DFT results

In2Ni3Ge (space group P6/mmm, #191), biaxially strained by -0.8% in the (11-20) plane by PET-MAD-S 1.6 (machine-learned potential) -> lowest optical-branch frequency at the BZ center (negative for an imaginary mode) 62.14 cm-1
GaS (space group Pnnm, #58) by PET-OMAD-S (machine-learned potential) -> elastic-constant Debye temperature T_D 274.8 K [lab value: GaS (hexagonal, P63/mmc): Debye temperature = 215 K]
AlZnMg (space group P-62m, #189) by PET-OMAD-S (machine-learned potential) -> formation energy per atom -0.06 eV atom⁻¹
Ga2Co3V3 (space group Pn-3m, #224) by r2SCAN + spin-orbit coupling -> μ₀M_spin 0.32 T
Re2CeBa3N8 (space group P-3m1, #164) by r2SCAN shifted to the HSE06 gap -> ordinary index n_o at 589 nm (E ⊥ c) 2.98, n_c(589 nm) 2.97
Y2Hf2N3 (space group C2/m) by r²SCAN -> unscreened free-electron (Drude) plasma energy 2.70 eV, smallest principal value of unscreened ħω_p 2.15 eV, lowest volume plasmon energy E_p 13.43 eV, localized surface plasmon resonance quality factor −ε_1/ε_2 at 633 nm 0.18, solar absorptance of an opaque sample 51 %, VLT (10 nm film) 44 %
Ga6ZnCa2 (space group C2/m, #12) by r²SCAN -> interband imaginary permittivity ε″ at 3 eV 16, interband imaginary permittivity ε″ at 5 eV 4.9
Ca2Pt3InSi4 (space group P-4m2) by r²SCAN -> stiffness matrix element C11 178 GPa, stiffness matrix element C12 74.0 GPa, stiffness matrix element C13 101 GPa, stiffness matrix element C33 194 GPa, stiffness matrix element C44 40.8 GPa, stiffness matrix element C66 29.2 GPa